DFT results

Li2AcBS4 (I-42m)
functional: PBEsol
unit cell volume (Z = 2): 293.8 Å³

Ru3PtCu2Al2 (Fmmm)
functional: PBEsol
volume of the conventional unit cell: 414.8 Å³
number of formula units Z: 4
volume per atom: 12.96 Å³

rhombohedral lanthanum orthoferrite (R-3c, no. 167)
functional: CHGNet 0.3.0 (machine-learned potential)
conventional cell volume (hexagonal axes, Z = 6): 375.0 Å³

orthorhombic Cu-Ga compound Cu5Ga3 (Cmcm, no. 63)
functional: r2SCAN
cell volume V: 406.1 Å³
number of formula units Z: 4

monoclinic chromium hafnium zirconium sulfide Cr2HfZr2S8 (C2/m, no. 12)
functional: PET-OMat-S (machine-learned potential)
unit cell volume: 530.4 Å³
number of atoms in the cell: 26
volume per atom: 20.40 Å³

tetragonal dysprosium cobalt germanide DyCo2Ge2 (I4/mmm, no. 139)
functional: r2SCAN
cell volume V: 156.9 Å³
number of formula units Z: 2
volume per atom: 15.69 Å³

tetragonal Ti-Ag-Cu compound Ti2AgCu (P4mm, no. 99)
functional: EAM (force field)
remark: doubtful: it relaxed to a cell whose proportions differ from the given one's by over 8%
conventional cell volume (4 atoms): 65.73 Å³

triclinic Y-Mn-Co compound YMn2Co (P-1, no. 2)
functional: r2SCAN
unit cell volume (Z = 20): 1411 Å³
volume per atom: 17.64 Å³

trigonal Bi2GeSb2Te7 (P-3m1, no. 164)
functional: r2SCAN+rVV10
unit cell volume: 391.2 Å³
number of atoms in the cell: 12

orthorhombic cadmium zinc selenide Cd2ZnSe3 (Cmc2_1, no. 36)
functional: r2SCAN+rVV10
unit-cell volume (24 atoms): 630.2 Å³
volume per atom: 26.26 Å³

hexagonal scandium copper silicide ScCuSi (P6_3/mmc, no. 194)
functional: PBEsol
conventional cell volume: 92.82 Å³
number of formula units Z: 2
volume per atom: 15.47 Å³

tetragonal Ti-Au-Li compound TiAuLi2 (P4/mmm, no. 123)
functional: PET-OMat-S (machine-learned potential)
conventional cell volume (4 atoms): 63.81 Å³

trigonal BaRuAs2O8 (P-3, no. 147)
functional: r2SCAN
cell volume: 169.6 Å³
number of formula units Z: 1
volume per atom: 14.13 Å³

trigonal barium lead sulfide Ba2PbS3 (P-3m1, no. 164)
functional: r2SCAN
conventional cell volume: 185.3 Å³
number of atoms in the cell: 6

tetragonal Nb-Al-Ir compound NbAl2Ir (P4/mmm, no. 123)
functional: LDA
unit cell volume: 58.91 Å³
number of atoms in the cell: 4

PbZrSe2S (Cm)
functional: rev-vdW-DF2
volume of the unit cell: 265.5 Å³
number of atoms in the cell: 10
volume per atom: 26.55 Å³

K2PrIO6 (Fm-3m)
functional: r2SCAN
volume of the unit cell: 604.8 Å³
number of formula units Z: 4

orthorhombic Sc-Co compound ScCo (Cmcm, no. 63)
functional: PBEsol
unit cell volume (8 atoms): 126.6 Å³

monoclinic Sc4AsSb2Bi (P2/m, no. 10)
functional: HSE06
unit cell volume: 195.3 Å³
number of formula units Z: 1
volume per atom: 24.42 Å³

Ag3NbTe2Se2 (Cmm2)
functional: r2SCAN+rVV10
cell volume: 482.9 Å³
number of atoms in the cell: 16

hexagonal hafnium zirconium gold antimonide Hf3Zr3AuSb2 (P-62m, no. 189)
functional: PBEsol
unit-cell volume (9 atoms): 191.4 Å³

SiPdGe (Pnma)
functional: PET-OMat-S (machine-learned potential)
cell volume V (12 atoms): 208.9 Å³

trigonal potassium lanthanum magnesium arsenide KLaMg7As6 (P312, no. 149)
functional: r2SCAN
conventional cell volume (15 atoms): 358.1 Å³

B20 osmium monosilicide
functional: PBEsol
cell volume V: 106.8 Å³
number of atoms in the cell: 8